Simulation summary

## Hf₅TaRu₄ [#123]
DFT-r2SCAN results
volume of the unit cell (Z = 1): 174.6 Å³
volume per atom: 17.46 Å³

## WSb2Se5 [P3]
r2SCAN+rVV10 results
volume of the unit cell (64 atoms): 1619 Å³

## CoPdHf₃Si₄ [#8]
DFT-r2SCAN results
volume of the unit cell (Z = 2): 279.5 Å³

## ZrZn [#221]
DFT (LDA) results
volume of the unit cell (Z = 1): 34.49 Å³

## InGaSSe [Cm]
PET-MAD-S 1.6+D3(BJ) (machine-learned potential) results
volume of the unit cell: 608.3 Å³
number of formula units Z: 6

## HfAl₃C₂N₂ [#12]
HISS results
volume of the unit cell (Z = 2): 161.1 Å³

## Rb2CuSb [Cmcm]
DFT-HSE06 results
volume of the unit cell: 590.9 Å³
number of atoms in the cell: 16
volume per atom: 36.93 Å³

## TiHf₆Zr₂ [#38]
DFT-r2SCAN results
volume of the unit cell: 390.0 Å³
number of formula units Z: 2
volume per atom: 21.66 Å³

## RbKCoBr4 [P21/m]
r2SCAN+U+rVV10 results
volume of the unit cell (Z = 2): 464.9 Å³

## ZrTiSi4 [Amm2]
DFT-PBEsol results
volume of the unit cell: 181.8 Å³
number of formula units Z: 2

## MgIn2SnO6 [P-6m2]
DFT-PBEsol results
volume of the unit cell (Z = 1): 126.7 Å³

## RbIr₂Ge₂ [#139]
DFT-r2SCAN results
volume of the unit cell (Z = 2): 226.5 Å³

## Cu₂MnSnOSe₃ [#8]
DFT-PBEsol results
volume of the unit cell: 316.2 Å³
number of formula units Z: 2

## MgHgMn₂Te₄ [#160]
MACE-MPA-0 (machine-learned potential) results
remark: not the ground state
volume of the unit cell (hexagonal axes): 825.8 Å³
number of formula units Z: 3

## Ca3AlAs3 [Pnma]
r2SCANh results
volume of the unit cell (28 atoms): 686.6 Å³
volume per atom: 24.52 Å³

## wurtzite GaAs [P63mc]
AM05 results
volume of the unit cell: 92.82 Å³
number of atoms in the cell: 4

## LiBeN [#14]
DFT-PBEsol results
volume of the unit cell (12 atoms): 100.4 Å³

## Ga₅P₄As [#119]
DFT-PBEsol results
volume of the unit cell: 411.4 Å³
number of formula units Z: 2

## 2H-WTe₂
rVV10 results
volume of the unit cell (6 atoms): 159.8 Å³

## Ta₆WMnFe₈Sb₈ [#216]
DFT-r2SCAN results
volume of the unit cell (Z = 4): 1645 Å³

## ZrSi₂ [#63]
DFT-PBEsol results
volume of the unit cell: 195.7 Å³
number of formula units Z: 4

## Sn2NiB2O6 [P21/c]
PBE+U results
volume of the unit cell: 290.2 Å³
number of formula units Z: 2

## La₂Ir₃Si [#166]
DFT-PBE results
volume of the unit cell (hexagonal axes, 18 atoms): 340.6 Å³

## NaAlO₂ [#194]
MS2 results
volume of the unit cell: 89.76 Å³
number of atoms in the cell: 8

## CaScSiH [#187]
DFT-PBE results
volume of the unit cell: 77.00 Å³
number of atoms in the cell: 4

## Fe₃Ni [#123]
DFT-r2SCAN results
volume of the unit cell: 46.28 Å³
number of atoms in the cell: 4
volume per atom: 11.57 Å³

## Sc₂Co₃In [#194]
PET-OMat-S (machine-learned potential) results
volume of the unit cell: 187.8 Å³
number of formula units Z: 2

## YAgPb [#194]
HSE12s+SOC results
volume of the unit cell: 148.8 Å³
number of formula units Z: 2
volume per atom: 24.80 Å³

## Ba₃ZrNb₂O₉ [#123]
DFT-PBEsol results
volume of the unit cell: 209.5 Å³
number of atoms in the cell: 15

## ThMo₂Si₂C [#123]
DFT-r2SCAN results
volume of the unit cell: 96.06 Å³
number of formula units Z: 1

## MoSeS [#164]
r2SCAN+rVV10 results
volume of the unit cell (6 atoms): 116.2 Å³
volume per atom: 19.36 Å³

## PdAu₂In [#123]
DFT-r2SCAN results
volume of the unit cell: 69.81 Å³
number of atoms in the cell: 4
volume per atom: 17.45 Å³